DFT results

| formula | space group | functional | K_0 [GPa] |
|---|---|---|---|
| antiperovskite Yb3AlC | Pm-3m | DFT-PBEsol | 44 |